Calculated properties

| Compound | Symmetry | Method | Calculated E_g of the non-polar reference phase [eV] |
|---|---|---|---|
| MnY4S7 | #8 | DFT (r2SCAN) | 0.81 |
| Ba3SnO4 | Pmn21 | DFT (r2SCAN) | 2.06 |
| Hf7CeO16 | #1 | DFT (r2SCAN) | 2.15 |
| Fe2MnCa3O8 | #4 | r2SCAN+U | 1.71 |
| SnBa2OF6 | #9 | DFT (r2SCAN) | 4.58 |